We ran the Bethe-Salpeter equation (on r²SCAN's bands) on NdSiS3 (P21/c) and found that its E_b^BSE (lowest singlet exciton) is 0.339 eV, its energy of the lowest singlet exciton relative to the lowest triplet is 76.3 meV and its splitting between the lowest singlet and the first non-dark singlet is 0.000 meV.

We ran r²SCAN on GaCrRh2 (I4/mmm) and found that its fractional change in magnetic moment per fractional change in volume is 1.06 and its inverse volume compressibility is 206 GPa.

We ran r²SCAN+rVV10 on Np3LiCs2S8 (P1) and found that its magnetization is 0.21 T.

When La4Rh3Pd (Pmm2) is calculated with r²SCAN, the mean atoms-in-molecules (AIM) basin volume for La is 22.4 Å³, the mean atoms-in-molecules (AIM) basin volume for Rh is 25.7 Å³ and the mean atoms-in-molecules (AIM) basin volume for Pd is 25.7 Å³.

When Sc3P2Te (P-3m1) is calculated with r²SCAN, the G is 62.3 GPa, the E is 152 GPa, the transverse contraction ratio is 0.22, the volumetric mass density is 4.31 g/cm3, the inverse volume compressibility is 89.7 GPa and the universal anisotropy index A^U is 0.27.

We ran r²SCAN+SOC on V2Ni3Rh3 (Pmmm) and found that its m_orb(V) for M ∥ b is -0.014 μB and its m_orb(V) for M ∥ c is -0.007 μB.

We ran optB88-vdW on Al3Ni2Mo (P4/mmm) and found that its theoretical electronic band gap is 0.00 eV.

When GaV4C3 (P63/mmc) is calculated with r²SCAN, the G is 174 GPa and the E is 420 GPa.

We ran r²SCAN on In3PdCa3Ge2 (P-62m) and found that its reflectivity at 450 nm is 52 %, its reflectivity at 550 nm is 59 %, its reflectivity at 633 nm is 57 % and its reflectivity at 650 nm is 55 %.

When Zr3Tl3LiS8 (R-3m) is calculated with r²SCAN, the average electron effective mass is 0.87 m_0.

When Ni2Mg5La (Immm) is calculated with r²SCAN, the La 5d orbital occupancy per atom is 2.6, the centre of gravity of the occupied La 5d states with respect to the Fermi energy is -1.72 eV, the La 4f orbital occupancy per atom is 0.2, the centre of gravity of the occupied La 4f states with respect to the Fermi energy is -1.15 eV, the Ni 3d orbital occupancy per atom is 9.1 and the centre of gravity of the occupied Ni 3d states with respect to the Fermi energy is -1.59 eV.

We ran r²SCAN+rVV10 on PaBr11 (P-1) and found that its stiffness coefficient c45 is -0.2 GPa, its stiffness coefficient c46 is 0.8 GPa and its stiffness coefficient c56 is -0.3 GPa.

We ran PBEsol on a neutral Te-on-S antisite (site 1 of 4) in a sheet of Sb6S4Te5 (30-atom cell) (remark: doubtful) and found that its ionization energy is 4.97 eV.

When MoNb2O7 (C2/c) is calculated with r²SCAN+rVV10 (remark: the magnetic order is undecided), the magnetic moment per atom is 0.20 Bohr magnetons per atom.

When Vac_Si in Ca2GeSiN4 (I-4) (chemical potentials set by the host's decomposition products) is calculated with r²SCAN with HSE06 band edges, the formation energy at the VBM for charge state -3 is 14.07 eV and the formation energy at the VBM for charge state -4 is 17.15 eV.

When Y2O2Te (I4/mmm) is calculated with HSE06, the volume per atom is 19.1 Å^3/atom.

We ran PBEsol on HfTi2Se6 (C2/m) (-2.4% biaxial strain in the (001) plane, other dimensions held) and found that its theoretical electronic band gap is 0.00 eV.

When PSeCl (P3m1) (in the unit cell of AsSeCl) is calculated with rVV10 (remark: without LO-TO splitting), the highest optical phonon frequency at Γ is 331 cm⁻¹.

We ran HSE06 on RuLa2Ge (P21/m) and found that its theoretical electronic band gap is 0.00 eV.

We ran r²SCAN on La2MgCa (Fm-3m) and found that its DOS near E_F (about ±0.2 eV) is 0.873 states/eV per atom, its average electron speed at the Fermi level is 3.933 10⁵ m/s, its free-carrier plasma energy averaged over all directions is 3.232 eV and its (ρλ)_avg over directions is 19.50 10⁻¹⁶ Ω m².

We ran r²SCAN on Y2Co3Si (R-3m) and found that its average net Bader charge per Y atom is 1.48 e, its average net Bader charge per Co atom is -0.71 e and its average net Bader charge per Si atom is -0.82 e.

We ran r²SCAN+rVV10 on FeGeTe3 (Cc) and found that its formation energy per atom is 0.02 eV per atom.

When Ag3SeO4F (P-43m) is calculated with SevenNet-0 (machine-learned potential), the lowest optical phonon frequency at Γ (imaginary shown as negative) is 33.59 cm⁻¹.

When LaRuRhGa2 (I-4m2) is calculated with r²SCAN, the Ga NQCC (absolute value) is 10.9 MHz and the highest-frequency Ga NQR line is 5.74 MHz.